First-principles data

Calculations on K2VI3F (Immm) with DFT-LDA yield a volume of the unit cell of 406.7 Å³ and a number of atoms in the cell of 14.